W-B-Ta glass (37 at.% B and 5 at.% Ta, balance W)
functional: r2SCAN
remark: a learned potential made the glass; this method failed its lab check
total thermal conductivity κ_tot at 600 K: 9.34 W/m·K

Zr-Ni-Cu glass (21 at.% Ni and 17 at.% Cu, balance Zr)
functional: r2SCAN
remark: a learned potential made the glass; this method failed its lab check
total thermal conductivity κ_tot at 100 K: 2.03 W/m·K
total thermal conductivity κ_tot at 150 K: 2.84 W/m·K
total thermal conductivity κ_tot at 200 K: 3.62 W/m·K
total thermal conductivity κ_tot at 250 K: 4.39 W/m·K
total thermal conductivity κ_tot at 400 K: 6.70 W/m·K
total thermal conductivity κ_tot at 500 K: 8.26 W/m·K